CaAgBiS₃ (P2₁/m, no. 11) by r2SCAN → Ag–S nearest-neighbor distance 2.58 angstrom, Bi–S nearest-neighbor distance 2.73 angstrom, Ca–S nearest-neighbor distance 2.93 angstrom
PdTi₄S₈ (R3̄m, no. 166) by r2SCAN → Ti–S nearest-neighbor distance 2.43 angstrom, Pd–S nearest-neighbor distance 2.57 angstrom
GdI₄ (C2/m, no. 12) by r2SCAN+rVV10 → nearest-neighbour I–I distance 2.67 angstrom, Gd–I nearest-neighbor distance 3.04 angstrom
NaPrSe₂ (R3̄m, no. 166) by r2SCAN+rVV10 → Pr–Se nearest-neighbor distance 2.98 angstrom, Na–Se nearest-neighbor distance 3.04 angstrom